CuZnAs2O7 (P21/c) was studied in r2SCAN, where its effective mass of holes normal to the (100) plane equals 27 m₀, its effective hole mass parallel to b equals 40 m₀ and its effective mass of holes in the c direction equals 44 m₀.
Within r2SCAN, perovskite strontium hafnium sulfide (Pnma) is found to have an effective mass of holes in the a direction of 0.36 m₀, an effective hole mass parallel to b of 0.63 m₀ and an effective mass of holes in the c direction of 1.7 m₀.
LaZnFeTiO6 (Pc) was studied in r2SCAN+U, where its effective mass of holes in the a direction equals 7.0 m₀, its effective hole mass parallel to b equals 8.6 m₀ and its effective mass of holes along c* equals 13 m₀.
Li12PuN6 (R-3) was studied in r2SCAN, where its hole effective mass in the ab plane equals 49 m₀ and its effective mass of holes in the c direction equals 23 m₀.